{"formula": "Ag2SnSbSe4", "sg": "No. 10", "xc": "DFT-r2SCAN", "mean distance from the Se site to its 6 nearest neighbours [Å]": 2.861}